First-principles data

intermetallic YNi₆Sn₆ in Immm was studied in DFT (r2SCAN), where its energy above the hull (EAH) equals 78 meV per atom, its cohesive energy equals 4.23 eV atom⁻¹, its density of states at the Fermi level equals 0.38 per eV per atom, its band-structure Sommerfeld coefficient γ_band equals 11.7 mJ/(mol K²), its theoretical density equals 8.88 g/cc and its E_form (SOC) equals -0.260 eV atom⁻¹.

Within PBEsol+DMFT, intermetallic RuPd₂Pt₆ in Immm is found to have an electronic specific-heat coefficient γ of 55.413 mJ/(mol K²).

Within r²SCAN, harmonic, at constant volume, WSrSiN₄ in P6₃ is found to have a molar heat capacity at constant volume at 298 K (harmonic, r²SCAN) of 119.7 J/(mol K).

amorphous Ge₃₀In₁₈Te₅₂ was studied in r²SCAN+rVV10 (remark: a learned potential made the glass), where its vibrational entropy at 300 K equals 5.64 k_B per atom and its ZPVE equals 19.8 meV per atom.

intermetallic HfRhCoGa(110) surface in F4̄3m (slab thickness = 6.5 Å) was studied in PBEsol+DMFT, where its electronic specific-heat coefficient γ equals 7.952 mJ/(mol K²).

intermetallic HfRh₆Sn in P4/mmm was studied in DFT (r2SCAN), where its energy above the hull (EAH) equals 1 meV per atom, its cohesive energy equals 5.82 eV atom⁻¹, its density of states at the Fermi level equals 0.68 per eV per atom, its band-structure Sommerfeld coefficient γ_band equals 12.80 mJ/(mol K²), its theoretical density equals 12.59 g/cc and its E_form (SOC) equals -0.531 eV atom⁻¹.

Within r²SCAN+U, the strontium manganese uranium oxide Sr₃Mn₂UO₉ in P3̄m1 is found to have an energy above the hull (EAH) of 30 meV per atom, a density of states at the Fermi level of 0.017 per eV per atom, a band-structure Sommerfeld coefficient γ_band of 0.6 mJ/(mol K²), a theoretical density of 6.32 g/cc and a DOS at EF with SOC of 0.017 per eV per atom.

intermetallic Ti₆CrIr₅ in Cmmm was studied in DFT (r2SCAN), where its energy above the hull (EAH) equals 18 meV per atom, its cohesive energy equals 6.43 eV atom⁻¹, its density of states at the Fermi level equals 0.60 per eV per atom, its band-structure Sommerfeld coefficient γ_band equals 16.8 mJ/(mol K²), its theoretical density equals 12.31 g/cc and its E_form (SOC) equals -0.822 eV atom⁻¹.

Within r²SCAN+rVV10, the sodium barium oxide NaBa₂O in Cmme is found to have an energy above the hull (EAH) of 0.0 meV per atom, a cohesive energy of 3.54 eV atom⁻¹, a density of states at the Fermi level of 0.49 per eV per atom, a band-structure Sommerfeld coefficient γ_band of 4.64 mJ/(mol K²) and a theoretical density of 2.93 g/cc.

Within DFT (r2SCAN), CaMn4Se8 in R-3m is found to have an energy above the hull (EAH) of 57 meV per atom, a cohesive energy of 3.62 eV atom⁻¹, a density of states at the Fermi level of 0.51 per eV per atom, a band-structure Sommerfeld coefficient γ_band of 15.6 mJ/(mol K²) and a theoretical density of 4.57 g/cc.

the barium copper zinc arsenide Ba₃Cu₂Zn₂As₄ in P3̄m1 was studied in r²SCAN+rVV10, where its energy above the hull (EAH) equals 21 meV per atom, its cohesive energy equals 3.64 eV atom⁻¹, its density of states at the Fermi level equals 0.03 per eV per atom, its band-structure Sommerfeld coefficient γ_band equals 0.7 mJ/(mol K²) and its theoretical density equals 6.03 g/cc.

intermetallic WMo₂Ni in R3̄m was studied in PBEsol+DMFT, where its electronic specific-heat coefficient γ equals 9.852 mJ/(mol K²).

Y3Ru2Au in P4/mmm was studied in DFT (r2SCAN), where its energy above the hull (EAH) equals 0.0 meV per atom, its cohesive energy equals 5.28 eV atom⁻¹, its density of states at the Fermi level equals 0.49 per eV per atom, its band-structure Sommerfeld coefficient γ_band equals 6.96 mJ/(mol K²), its theoretical density equals 8.90 g/cc and its E_form (SOC) equals -0.559 eV atom⁻¹.

Within PBEsol+DMFT, intermetallic BaPtNiAl₅ in Imm2 is found to have an electronic specific-heat coefficient γ of 5.920 mJ/(mol K²).

Within DFT (r2SCAN), Ta2Mo13 in P-1 is found to have an energy above the hull (EAH) of 4 meV per atom, a cohesive energy of 6.01 eV atom⁻¹, a density of states at the Fermi level of 0.46 per eV per atom, a band-structure Sommerfeld coefficient γ_band of 16.2 mJ/(mol K²), a theoretical density of 11.2 g/cc and an E_form (SOC) of -0.074 eV atom⁻¹.

Within DFT (r2SCAN), intermetallic BaNiZn₂ in Cmcm is found to have an energy above the hull (EAH) of 9 meV per atom, a cohesive energy of 2.62 eV atom⁻¹, a density of states at the Fermi level of 0.53 per eV per atom, a band-structure Sommerfeld coefficient γ_band of 4.96 mJ/(mol K²) and a theoretical density of 6.30 g/cc.

Within DFT (r2SCAN), intermetallic BaScPd₂Ga₂ in P3̄m1 is found to have an energy above the hull (EAH) of 5 meV per atom, a cohesive energy of 4.12 eV atom⁻¹, a density of states at the Fermi level of 0.70 per eV per atom, a band-structure Sommerfeld coefficient γ_band of 9.90 mJ/(mol K²) and a theoretical density of 6.67 g/cc.

Within DFT (r2SCAN), Li2HfF6 in P-31m is found to have a heat capacity at constant volume (50 K) of 27.9 J/(mol K), a heat capacity at constant volume (100 K) of 81.9 J/(mol K), a heat capacity at constant volume (200 K) of 153.9 J/(mol K), a heat capacity at constant volume (298 K) of 185.4 J/(mol K), a heat capacity at constant volume (600 K) of 213.3 J/(mol K) and a heat capacity at constant volume (1000 K) of 220.5 J/(mol K).

Pu₄C₂Br₅ in C2/m was studied in r²SCAN+rVV10, where its energy above the hull (EAH) equals 0.0 meV per atom, its cohesive energy equals 4.82 eV atom⁻¹, its density of states at the Fermi level equals 0.43 per eV per atom, its band-structure Sommerfeld coefficient γ_band equals 11.1 mJ/(mol K²), its theoretical density equals 8.53 g/cc and its E_form (SOC) equals -1.370 eV atom⁻¹.

the titanium chromium iron nitride Ti₆CrFe₅N₂ in Imma was studied in PBEsol+DMFT at 600 K with a fixed double counting, where its smaller of the magnetic-ion shares of the valence and conduction band edge states in DMFT, taken as 0 when no gap exists or a wide band sets it equals 0.00 % and its electronic heat capacity coefficient by DMFT equals 56 mJ/(mol K²).

Within DFT (r2SCAN), TiBa₂OF₆ in Cc is found to have a lattice vibrational entropy at 50 K of 27 J/(mol K), a lattice vibrational entropy at 100 K of 87 J/(mol K), a lattice vibrational entropy at 200 K of 195 J/(mol K), a lattice vibrational entropy at 298 K of 276 J/(mol K), a lattice vibrational entropy at 600 K of 436 J/(mol K) and a lattice vibrational entropy at 1000 K of 560 J/(mol K).

intermetallic Ta₂CoAl₃ in R3̄m was studied in PBEsol+DMFT, where its electronic specific-heat coefficient γ equals 13.926 mJ/(mol K²).

HoPS in Pnma was studied in DFT (r2SCAN), where its heat capacity at constant volume (50 K) equals 15.9 J/(mol K), its heat capacity at constant volume (100 K) equals 38.4 J/(mol K), its heat capacity at constant volume (200 K) equals 60.3 J/(mol K), its heat capacity at constant volume (298 K) equals 67.5 J/(mol K), its heat capacity at constant volume (600 K) equals 72.9 J/(mol K) and its heat capacity at constant volume (1000 K) equals 74.1 J/(mol K).

ScWFe in Imma was studied in DFT (r2SCAN), where its energy above the hull (EAH) equals 131 meV per atom, its cohesive energy equals 5.51 eV atom⁻¹, its density of states at the Fermi level equals 0.74 per eV per atom, its band-structure Sommerfeld coefficient γ_band equals 5.22 mJ/(mol K²), its theoretical density equals 9.62 g/cc and its E_form (SOC) equals 0.053 eV atom⁻¹.